{"formula": "Cu6Pd2AuPt3", "sg": "I4mm", "xc": "PET-OMat-S (machine-learned potential)", "cell volume V [Å³]": 333.7, "number of formula units Z": 2}
{"formula": "InGa2Sb3", "sg": "Cmc21", "xc": "GGA-PBEsol", "conventional cell volume (Z = 4) [Å³]": 731.3, "volume per atom [Å³]": 30.47}
{"formula": "In2PAs", "sg": "P-4m2", "xc": "GGA-PBE", "cell volume [Å³]": 226.6, "number of formula units Z": 2, "volume per atom [Å³]": 28.32}
{"formula": "delafossite InCuO2", "sg": "R-3m", "xc": "GGA-PBEsol", "unit cell volume (hexagonal axes) [Å³]": 162.6, "number of formula units Z": 3}
{"formula": "BiSbV2O8", "sg": "I-4", "xc": "TM", "unit cell volume (24 atoms) [Å³]": 295.9}
{"formula": "K2GeSe4", "sg": "P2_1/c", "xc": "r2SCAN+rVV10", "conventional cell volume [Å³]": 831.9, "number of formula units Z": 4, "volume per atom [Å³]": 29.71}
{"formula": "Ge2SeS", "sg": "Cm", "xc": "DFT-LDA", "cell volume V [Å³]": 505.8, "number of atoms in the cell": 24, "volume per atom [Å³]": 21.08}
{"formula": "Au2MgF12", "sg": "P-4m2", "xc": "r2SCAN+rVV10", "unit cell volume (15 atoms) [Å³]": 225.3}
{"formula": "LiBO2", "sg": "Pca2_1", "xc": "HSE", "conventional cell volume (Z = 8) [Å³]": 227.5}
{"formula": "V4ZnAlN2", "sg": "P-6m2", "xc": "GGA-PBEsol", "unit cell volume [Å³]": 90.93, "number of atoms in the cell": 8}
{"formula": "Rh5B4", "sg": "P6_3/mmc", "xc": "r²SCAN", "volume of the unit cell (18 atoms) [Å³]": 194.1, "volume per atom [Å³]": 10.78}
{"formula": "Al2Ru4NbTi", "sg": "P4/mmm", "xc": "PET-OMat-S (machine-learned potential)", "unit cell volume (8 atoms) [Å³]": 115.9, "volume per atom [Å³]": 14.49}
{"formula": "Fe2TeSe", "sg": "R-3m", "xc": "PET-OMat-S (machine-learned potential)", "cell volume (hexagonal axes) [Å³]": 197.6, "number of formula units Z": 3, "volume per atom [Å³]": 16.47}
{"formula": "Bi3GaIn2", "sg": "C222", "xc": "GGA-PBEsol", "unit cell volume (Z = 4) [Å³]": 672.1}
{"formula": "Ag5NS4Cl2", "sg": "Amm2", "xc": "MACE-MPA-0 (machine-learned potential)", "unit cell volume (24 atoms) [Å³]": 512.6}
{"formula": "InCo2Ge", "sg": "Fm-3m", "xc": "PET-OMat-S (machine-learned potential)", "unit cell volume (Z = 4) [Å³]": 223.3}
{"formula": "Sn3Ti13", "sg": "Amm2", "xc": "r²SCAN", "cell volume V (32 atoms) [Å³]": 571.5}
{"formula": "ZnAuAgMgCa", "sg": "C222_1", "xc": "r2SCAN+SOC", "volume of the unit cell (20 atoms) [Å³]": 420.7}
{"formula": "Si-I", "xc": "GGA-PBEsol", "cell volume [Å³]": 162.8, "number of atoms in the cell": 8}
{"formula": "HfSiSe", "sg": "P-3m1", "xc": "r2SCAN+rVV10", "cell volume [Å³]": 124.3, "number of formula units Z": 2, "volume per atom [Å³]": 20.72}
{"formula": "Al2Sc4CN", "sg": "P-3m1", "xc": "GGA-PBEsol", "cell volume V [Å³]": 131.7, "number of formula units Z": 1}
{"formula": "Sn2Pd2Ba", "sg": "P4/nmm", "xc": "PET-MAD-S 1.6 (machine-learned potential)", "unit cell volume (10 atoms) [Å³]": 246.1}
{"formula": "B2TeF6", "sg": "P41", "xc": "r2SCAN+rVV10", "unit cell volume (Z = 4) [Å³]": 610.9}
{"formula": "BiPdRhLaAs", "sg": "P4/nmm", "xc": "GGA-PBEsol", "volume of the conventional unit cell (10 atoms) [Å³]": 210.0}
{"formula": "NiAgCu4", "sg": "Pm", "xc": "GGA-PBEsol", "unit cell volume [Å³]": 72.61, "number of formula units Z": 1, "volume per atom [Å³]": 12.10}
{"formula": "Nb3Ge", "sg": "Pm-3m", "xc": "SCAN", "unit cell volume [Å³]": 68.71, "number of formula units Z": 1, "volume per atom [Å³]": 17.18}
{"formula": "NiLaAs", "sg": "I4_1md", "xc": "HSE", "cell volume V (12 atoms) [Å³]": 244.7}
{"formula": "sphalerite-type CdTe", "xc": "r2SCAN-L", "volume of the unit cell (8 atoms) [Å³]": 285.1, "volume per atom [Å³]": 35.64}
{"formula": "Ga3ZnBa", "sg": "I-4m2", "xc": "AM05", "unit cell volume (Z = 2) [Å³]": 214.2, "volume per atom [Å³]": 21.42}
{"formula": "Zr2N", "sg": "Pnnm", "xc": "GGA-PBEsol", "cell volume V [Å³]": 94.35, "number of formula units Z": 2}
{"formula": "Ca3Al2S5Se", "sg": "R3", "xc": "HSE", "cell volume (hexagonal axes, Z = 3) [Å³]": 844.4, "volume per atom [Å³]": 25.59}
{"formula": "Ta5Ce2O9", "sg": "P4/mmm", "xc": "GGA-PBE", "conventional cell volume [Å³]": 209.1, "number of formula units Z": 1}